Ba<sub>3</sub>Al<sub>2</sub>P<sub>4</sub>(101) surface (space group No. 62), terminated by 2 Ba, with Ba beneath / r2SCAN+rVV10 / displacement of surface barium atoms away from the middle of the slab: -0.37 Å
CaAgP (space group No. 189), missing Ca atom (VCa), at the chemical potential limit most favorable to the defect / r2SCAN with HSE06 band edges / formation energy with the Fermi level at midgap: 1.06 eV
α-BaZrP2O8 (space group C2/m) / GGA-PBEsol / calculated band gap E<sub>g</sub>: 4.38 eV
Sc<sub>2</sub>Ni<sub>2</sub>O<sub>7</sub> (space group No. 227) / PET-OMAD-S (machine-learned potential) / Hill-averaged shear modulus G<sub>H</sub>: 122.1 GPa / polycrystalline Young's modulus (Hill): 309.1 GPa / C11: 382.8 GPa / C12: 138.9 GPa / C44: 122.1 GPa / ν<sub>VRH</sub>: 0.266
Ag<sub>12</sub>ZnAl<sub>3</sub> (space group No. 123) / r2SCAN meta-GGA / CIELAB lightness L*: 90 / CIE a*: -5 / CIELAB yellow-blue coordinate b*: 12 / C* value in CIELAB color space: 13
Rh<sub>2</sub>Ni (space group No. 12), cell parameters taken from Co<sub>2</sub>Ni / PBEsol+DMFT / long-time d-shell moment in the paramagnet (maximum over sites): 0.183 Bohr magnetons / maximum instantaneous local moment of a d shell: 1.266 Bohr magnetons / quasi-particle mass in units of the bare band mass: 1.373
Nb (space group Im-3m), dilute Rh solute / r2SCAN meta-GGA (remark: it replaces Nb) / heat of solution with respect to the pure elemental solute: -1.37 eV / solution energy referenced to the solute chemical potential at saturation: 0.07 eV / change in volume on solute incorporation: -5.7 Å³ per solute atom / binding energy E<sub>b</sub> of the most strongly bound adjacent solute–vacancy pair: 0.33 eV
Au4InBi2Sb (space group I4/mmm) / r2SCAN+rVV10 / bare Drude plasma energy: 8.14 eV / minimum unscreened ħω_p over polarizations: 7.92 eV / lowest bulk plasmon energy: 9.74 eV / Q<sub>LSP</sub> (−ε′/ε″) at 633 nm: 1.6 / solar energy absorption of an opaque layer: 15 % / luminous transmittance of a 10 nm thick film: 17 %
La<sub>2</sub>Zr<sub>2</sub>O<sub>5</sub>Se<sub>2</sub> (space group No. 139), hole-type charge carriers / HSE06 with spin–orbit coupling / maximum PF/τ at 900 K with a Seebeck coefficient of at least 100 μV/K in magnitude: 13 ×10¹⁰ W/(m K² s)
BiBr3 (space group P21/c), sheet, 2 layers / SevenNet-0+D3(BJ) (machine-learned potential) / cleavage energy E<sub>cl</sub>: 0.18 J/m²
NbV<sub>2</sub>Se<sub>4</sub>S<sub>2</sub> (space group No. 156) / r2SCAN+rVV10 / D<sub>calc</sub>: 5.08 g/cm3
RaLa2PtO5 (space group P4/mbm) / HSE06 hybrid DFT / calculated smallest valence-to-conduction band separation at the same k-point: 4.02 eV / calculated band gap with SOC: 3.57 eV / calculated spin-orbit-corrected direct band-gap energy: 3.77 eV
AgNi2GaF8 (space group Cmmm), (100) surface, 10.0 Å film / r2SCAN meta-GGA / surface ionization energy: 6.01 eV
TlUCl6 (space group C2/m) / r2SCAN+rVV10 shifted to the HSE06 gap / RI (long-wavelength limit): 1.89 / ion-clamped dielectric constant: 3.58 / refractive index at a wavelength of 589 nm: 1.94 / long-wavelength birefringence: 0.024 / birefringence Δn at 589 nm: 0.026 / ν<sub>d</sub>: 25
Rb2UI4Cl2 (space group C2/m) / HSE06 hybrid DFT / highest U on-site moment magnitude within atom-centered spheres: 1.88 Bohr magnetons
CeEu<sub>2</sub>TaO<sub>6</sub> (space group No. 14) / r2SCAN+U / energy above the ground-state hull: 20 meV/atom / D<sub>calc</sub>: 8.17 g/cm3
Li<sub>7</sub>N<sub>2</sub>Br (space group No. 65) / r2SCAN meta-GGA / energy above the ground-state hull: 4 meV/atom / atomisation energy per atom: 2.91 eV atom⁻¹ / D<sub>calc</sub>: 1.99 g/cm3
FeBeSi (space group No. 107) / r2SCAN meta-GGA / in-plane electron effective mass m*<sub>ab</sub>: 1.6 m₀ / conduction-band effective mass along c: 1.4 m₀
LaWO<sub>4</sub>Br (space group No. 12) / r2SCAN shifted to the HSE06 gap / RI (long-wavelength limit): 1.91 / ion-clamped dielectric constant: 3.63 / refractive index at a wavelength of 589 nm: 1.95 / long-wavelength birefringence: 0.123 / birefringence Δn at 589 nm: 0.136 / ν<sub>d</sub>: 31
CsCu<sub>2</sub>VBr<sub>8</sub> (space group No. 12) / r2SCAN+rVV10 / minimum copper–bromine bond distance d<sub>min</sub>: 2.30 Å / minimum vanadium–bromine bond distance d<sub>min</sub>: 2.49 Å / minimum cesium–bromine bond distance d<sub>min</sub>: 3.63 Å
Sr2RuTlO6 (space group Fm-3m) / r2SCAN meta-GGA (remark: not the ground state; doubtful) / directional harmonic mean hole mass ⟨1/m<sub>h</sub>*⟩⁻¹: 1.864 m₀
Ga<sub>2</sub>Te<sub>2</sub>Se (space group No. 9) / r2SCAN meta-GGA (remark: signs depend on the cell's orientation) / nonlinear optical coefficient d<sub>33</sub>: -131 pm/V / nonlinear optical coefficient d<sub>11</sub>: -45.9 pm/V / nonlinear optical coefficient d<sub>31</sub>: 39.5 pm/V / nonlinear optical coefficient d<sub>13</sub>: -33.9 pm/V / nonlinear optical coefficient d<sub>32</sub>: 14.4 pm/V / nonlinear optical coefficient d<sub>12</sub>: -0.92 pm/V
CaMgAgGa<sub>2</sub> (space group No. 119) / r2SCAN meta-GGA / average volume per atom: 21.0 Å³/atom
C<sub>12</sub>H<sub>12</sub>Ag<sub>2</sub>CoN<sub>8</sub> (space group No. 114) / r2SCAN+rVV10 shifted to the HSE06 gap / RI (long-wavelength limit): 1.75 / ion-clamped dielectric constant: 3.07 / refractive index at a wavelength of 589 nm: 1.78 / long-wavelength birefringence: 0.019 / birefringence Δn at 589 nm: 0.017 / ν<sub>d</sub>: 36